DFT results

crystal; space group; method; result
BiSbSe₂Te; P2₁/m; BEEF-vdW; "unit cell volume (Z = 2) 333.8 Å³; volume per atom 33.38 Å³"
barium monoferrite (BaFe2S4); I4/m; r²SCAN; "unit-cell volume 321.6 Å³; number of formula units Z 2; volume per atom 22.97 Å³"